{"formula": "LaAgAl6", "sg": "No. 123", "xc": "r²SCAN", "electrons per atom (filled shells, Al 3p)": 2.2, "band centre from the Fermi level (filled shells, Al 3p) [eV]": -3.50}